First-principles data

According to r2SCAN+rVV10, amorphous C54Si46 at 2.598 g/cm³ (remark: a learned potential made the glass; the glass is under strong stress) has a vibrational entropy at 300 K of 1.29 k_B per atom and a zero-point energy of 100 meV/atom.
At the DFT (r2SCAN) level, hexagonal Hf-Zr-Ni-Bi compound Hf3Zr3NiBi2 (space group P-62m) shows an energy above hull of 0.0 meV/atom, a cohesive energy of 5.46 eV/atom, a states at Fermi level of 0.63 per eV per atom, an unenhanced Sommerfeld coefficient of 13.23 mJ/(mol K²), a density of 10.91 g/cm³ and a formation energy with spin-orbit coupling of -0.404 eV/atom.
As measured, Mn3Ga (tetragonal DO22, I4/mmm) has a Sommerfeld coefficient of 19 mJ/(mol K²) (polycrystal, fit below 5 K, low-temperature specific heat). As measured, Mn3Ga (tetragonal, I4/mmm) has a density of 7184 kg/m³ (300 K, from X-ray cell). According to DFT (r2SCAN), D019 Mn3Ga has an energy above hull of 19 meV/atom, a cohesive energy of 3.28 eV/atom, a states at Fermi level of 0.59 per eV per atom, an unenhanced Sommerfeld coefficient of 5.56 mJ/(mol K²) and a density of 6.70 g/cm³.
At the DFT (r2SCAN) level, TaAu8 (space group I4/mmm) shows an energy above hull of 78 meV/atom, a cohesive energy of 3.88 eV/atom, a states at Fermi level of 0.39 per eV per atom, an unenhanced Sommerfeld coefficient of 8.28 mJ/(mol K²), a density of 18.23 g/cm³ and a formation energy with spin-orbit coupling of 0.036 eV/atom.
At the PBEsol+DMFT level, orthorhombic Ag-In-Ni-Bi compound AgIn2NiBi2 (space group F222) shows an electronic heat capacity coefficient γ of 8.550 mJ/(mol K²).
At the DFT (r2SCAN) level, Ca2Au3Sn5 (space group Cmc21) shows an energy above hull of 68 meV/atom, a cohesive energy of 3.52 eV/atom, a states at Fermi level of 0.35 per eV per atom, an unenhanced Sommerfeld coefficient of 8.2 mJ/(mol K²), a density of 8.66 g/cm³ and a formation energy with spin-orbit coupling of -0.453 eV/atom.
According to DFT (r2SCAN), tetragonal Ni12CuGe3 (nickel copper germanide) (space group P4/mmm) has an energy above hull of 27 meV/atom, a cohesive energy of 4.62 eV/atom, a states at Fermi level of 0.77 per eV per atom, an unenhanced Sommerfeld coefficient of 29.1 mJ/(mol K²) and a density of 9.33 g/cm³.
According to DFT (r2SCAN), monoclinic Pd-Au-Sn compound Pd4AuSn (space group C2/m) has an energy above hull of 42 meV/atom, a cohesive energy of 4.19 eV/atom, a states at Fermi level of 0.38 per eV per atom, an unenhanced Sommerfeld coefficient of 5.34 mJ/(mol K²), a density of 12.76 g/cm³ and a formation energy with spin-orbit coupling of -0.339 eV/atom.
According to PBEsol+DMFT, tetragonal Zr2Ti2PbP (zirconium titanium lead phosphide) (space group I4mm) has an electronic heat capacity coefficient γ of 14.682 mJ/(mol K²).
According to DFT (r2SCAN), tetragonal Mg-In-Ga compound MgIn5Ga4 (space group P4/mmm) has an energy above hull of 121 meV/atom, a cohesive energy of 2.43 eV/atom, a states at Fermi level of 0.42 per eV per atom, an unenhanced Sommerfeld coefficient of 9.8 mJ/(mol K²) and a density of 6.47 g/cm³.
At the DFT (r2SCAN) level, orthorhombic Mg-Cu-Au compound MgCu5Au7 (space group Imm2) shows an energy above hull of 54 meV/atom, a cohesive energy of 3.58 eV/atom, a states at Fermi level of 0.28 per eV per atom, an unenhanced Sommerfeld coefficient of 8.7 mJ/(mol K²), a density of 13.94 g/cm³ and a formation energy with spin-orbit coupling of -0.112 eV/atom.
According to r2SCAN+rVV10, trigonal Ba-Pd-Bi compound Ba2PdBi6 (space group P-3m1) has an energy above hull of 78 meV/atom, a cohesive energy of 3.23 eV/atom, a states at Fermi level of 0.76 per eV per atom, an unenhanced Sommerfeld coefficient of 16.02 mJ/(mol K²), a density of 9.48 g/cm³ and a formation energy with spin-orbit coupling of -0.563 eV/atom.
According to DFT (r2SCAN), orthorhombic SmRu2B2 (samarium ruthenium boride) (space group Fddd) has an energy above hull of 0.0 meV/atom, a states at Fermi level of 0.34 per eV per atom, an unenhanced Sommerfeld coefficient of 4.00 mJ/(mol K²) and a density of 8.53 g/cm³.
At the PBEsol+DMFT at 600 K with a fixed double counting level, La3NiGe2 (space group Pnma) shows a magnetic ions' share of the states at the poorer edge of the gap by DMFT, taken as 0 if there is no gap or a wide band sets it of 0.00 % and an electronic heat capacity coefficient by DMFT of 16.14 mJ/(mol K²).
According to PET-MAD, harmonic, at constant volume, on a structure that the potential relaxed and DFT didn't, NiHf2O6 (space group P321) has a harmonic heat capacity at 298 K by a learned potential of 166.5 J/(mol K).
At the PBEsol+DMFT level, the (100) surface plane of tetragonal CaCoNiGe2 (calcium cobalt nickel germanide) (space group I-4m2) (5.9 Å thick film) shows an electronic heat capacity coefficient γ of 18.510 mJ/(mol K²).